First-principles data

Compound  Symmetry  Theory  Result
Ni3 Rh4  No. 71  r2SCAN  absorptive part of the interband relative permittivity at 0.5 eV 155; absorptive part of the interband relative permittivity at 0.75 eV 86; absorptive part of the interband relative permittivity at 1 eV 62; absorptive part of the interband relative permittivity at 1.25 eV 54; absorptive part of the interband relative permittivity at 1.5 eV 45; absorptive part of the interband relative permittivity at 2 eV 32
Ag4 La1 Mg6  No. 187  r2SCAN  absorptive part of the interband relative permittivity at 3 eV 9.3; absorptive part of the interband relative permittivity at 5 eV 2.9
Ge1 Se3 Y4  No. 139  r2SCAN  absorptive part of the interband relative permittivity at 0.5 eV 16; absorptive part of the interband relative permittivity at 0.75 eV 8.2; absorptive part of the interband relative permittivity at 1 eV 3.8; absorptive part of the interband relative permittivity at 1.25 eV 2.3; absorptive part of the interband relative permittivity at 1.5 eV 3.3; absorptive part of the interband relative permittivity at 2 eV 5.4
Ag3 Al5 Ca1  No. 63  r2SCAN  absorptive part of the interband relative permittivity at 3 eV 15; absorptive part of the interband relative permittivity at 5 eV 3.6
Ba2 Si3 Zn1  No. 69  r2SCAN  absorptive part of the interband relative permittivity at 0.5 eV 12; absorptive part of the interband relative permittivity at 0.75 eV 17; absorptive part of the interband relative permittivity at 1 eV 14; absorptive part of the interband relative permittivity at 1.25 eV 14; absorptive part of the interband relative permittivity at 1.5 eV 8.4; absorptive part of the interband relative permittivity at 2 eV 7.7
Nb12 Sn1 Zn3  No. 47  r2SCAN  absorptive part of the interband relative permittivity at 0.5 eV 165; absorptive part of the interband relative permittivity at 0.75 eV 70; absorptive part of the interband relative permittivity at 1 eV 33; absorptive part of the interband relative permittivity at 1.25 eV 32; absorptive part of the interband relative permittivity at 1.5 eV 35; absorptive part of the interband relative permittivity at 2 eV 26
Co1 Ga2 Sc1  No. 62  r2SCAN  absorptive part of the interband relative permittivity at 3 eV 12; absorptive part of the interband relative permittivity at 5 eV 11
Y4GeSb2As  P2/m  r²SCAN+rVV10  absorptive part of the interband relative permittivity at 0.5 eV 27; absorptive part of the interband relative permittivity at 0.75 eV 27; absorptive part of the interband relative permittivity at 1 eV 16; absorptive part of the interband relative permittivity at 1.25 eV 11; absorptive part of the interband relative permittivity at 1.5 eV 10; absorptive part of the interband relative permittivity at 2 eV 8.1
BaAu2Zn3  P6/mmm  r2SCAN  absorptive part of the interband relative permittivity at 3 eV 5.3; absorptive part of the interband relative permittivity at 5 eV 5.4
C3 Ti4 Zn1  No. 194  r2SCAN  absorptive part of the interband relative permittivity at 3 eV 16; absorptive part of the interband relative permittivity at 5 eV 11
copper diselenide  No. 205  r2SCAN  absorptive part of the interband relative permittivity at 0.5 eV 37; absorptive part of the interband relative permittivity at 0.75 eV 21; absorptive part of the interband relative permittivity at 1 eV 11; absorptive part of the interband relative permittivity at 1.25 eV 6.9; absorptive part of the interband relative permittivity at 1.5 eV 4.5; absorptive part of the interband relative permittivity at 2 eV 4.3
Cu1 In5 Y3  No. 189  r2SCAN  absorptive part of the interband relative permittivity at 0.5 eV 65; absorptive part of the interband relative permittivity at 0.75 eV 40; absorptive part of the interband relative permittivity at 1 eV 28; absorptive part of the interband relative permittivity at 1.25 eV 30; absorptive part of the interband relative permittivity at 1.5 eV 23; absorptive part of the interband relative permittivity at 2 eV 19
Ca1 Mg4 Pd2  No. 136  r2SCAN  absorptive part of the interband relative permittivity at 0.5 eV 59; absorptive part of the interband relative permittivity at 0.75 eV 53; absorptive part of the interband relative permittivity at 1 eV 33; absorptive part of the interband relative permittivity at 1.25 eV 24; absorptive part of the interband relative permittivity at 1.5 eV 18; absorptive part of the interband relative permittivity at 2 eV 8.8
YCuAgAl  F-43m  r2SCAN  absorptive part of the interband relative permittivity at 0.5 eV 15; absorptive part of the interband relative permittivity at 0.75 eV 22; absorptive part of the interband relative permittivity at 1 eV 28; absorptive part of the interband relative permittivity at 1.25 eV 23; absorptive part of the interband relative permittivity at 1.5 eV 19; absorptive part of the interband relative permittivity at 2 eV 16
Bi3 Ga3 Zr10  No. 189  r2SCAN  absorptive part of the interband relative permittivity at 0.5 eV 43; absorptive part of the interband relative permittivity at 0.75 eV 34; absorptive part of the interband relative permittivity at 1 eV 26; absorptive part of the interband relative permittivity at 1.25 eV 26; absorptive part of the interband relative permittivity at 1.5 eV 24; absorptive part of the interband relative permittivity at 2 eV 21
In1 Ir1 Rh1 Sc1  No. 216  r2SCAN  absorptive part of the interband relative permittivity at 0.5 eV 55; absorptive part of the interband relative permittivity at 0.75 eV 54; absorptive part of the interband relative permittivity at 1 eV 48; absorptive part of the interband relative permittivity at 1.25 eV 39; absorptive part of the interband relative permittivity at 1.5 eV 28; absorptive part of the interband relative permittivity at 2 eV 12